Simulation summary

When Li2AgAlF6 [R3, no. 146] is calculated with r2SCAN meta-GGA, the electron eff. mass (ab plane) is 0.67 m₀ and the electron effective mass me* along the c direction is 0.65 m₀.
When In(SH)S [Pmn21, no. 31] is calculated with r2SCAN meta-GGA, the effective electron mass in the a direction is 0.20 m₀, the electron effective mass me* along the c direction is 0.20 m₀ and the electron effective mass along b is 0.27 m₀.
When AcZnSbO5 [C2/c, no. 15] is calculated with r2SCAN meta-GGA, the electron mass 7° off the c-axis is 0.35 m₀ and the conduction-band effective mass normal to that direction is 0.32 m₀.
We ran r2SCAN meta-GGA on KNaHfO3 [C2/c, no. 15] and found that its electron effective mass along b is 0.46 m₀, its electron effective mass in a direction tilted 19 degrees from the perpendicular to the ab plane is 0.50 m₀ and its electron effective mass at 19° from the a axis is 0.54 m₀.
When RbKAuP [P21/m, no. 11] is calculated with r2SCAN+rVV10, the electron effective mass along b is 0.16 m₀, the electron effective mass at 18° from the a axis is 0.60 m₀ and the electron effective mass in a direction tilted 18 degrees from the perpendicular to the ab plane is 0.74 m₀.
When Cs5AsS4Br2 [Amm2] is calculated with r2SCAN+rVV10, the electron effective mass along b is 1.1 m₀ and the electron effective mass me* along the c direction is 1.1 m₀.
We ran r2SCAN+rVV10 on Au2GeS3 [Cmc21, no. 36] and found that its electron effective mass along b is 0.32 m₀, its effective electron mass in the a direction is 0.38 m₀ and its electron effective mass me* along the c direction is 1.1 m₀.
When Cr4Si4O13 [P-1, no. 2] is calculated with r2SCAN+U, the effective electron mass in the a direction is 2.6 m₀.